Calculated properties

| compound | space group | case | method | result |
|---|---|---|---|---|
| CaPd₄In₂ | - | film with its surfaces parallel to the (100) planes, thickness ≈ 12 Å, indices referred to the ordered cell, Mg substituted for the outermost Ca | PBEsol | average nearest-neighbor distance ⟨dNN⟩ 2.664 angstrom; z_max − z_min of the atomic positions 9.713 angstrom; distance from a substituent to the closest unsubstituted atom of the slab 2.648 angstrom |
| In₄N₂PSb | No. 156 | in the In₄N₂PAs lattice | r2SCAN | average nearest-neighbor distance ⟨dNN⟩ 2.304 angstrom; average distance from the Sb site to its 4 nearest neighbors 2.727 angstrom |
| (1 0 0) Ge₁₁C surface | No. 5 | d_slab = 12.2 Å | r2SCAN | average nearest-neighbor distance ⟨dNN⟩ 2.307 angstrom; extent of the slab's atomic coordinates along the surface normal 10.63 angstrom; min. internuclear distance 1.999 angstrom |
| Mn₅Pd | No. 38 | in the Mn₅Co lattice | r2SCAN | average nearest-neighbor distance ⟨dNN⟩ 2.375 angstrom; average distance from the Pd site to its 12 nearest neighbors 2.485 angstrom |
| (1 0 0) YBiSe surface | No. 129 | d_slab = 4.2 Å | r2SCAN | average nearest-neighbor distance ⟨dNN⟩ 2.869 angstrom; extent of the slab's atomic coordinates along the surface normal 3.193 angstrom; min. internuclear distance 2.769 angstrom |
| CaCuAl | - | film with its surfaces parallel to the (100) planes, thickness ≈ 14 Å, indices referred to the ordered cell, Pt substituted for the outermost Cu | PBEsol | average nearest-neighbor distance ⟨dNN⟩ 2.647 angstrom; z_max − z_min of the atomic positions 13.80 angstrom; distance from a substituent to the closest unsubstituted atom of the slab 2.394 angstrom |